Calculated properties

F4MnOSr (space group Imma); r²SCAN+U; ρ_calc: 4.24 g/cc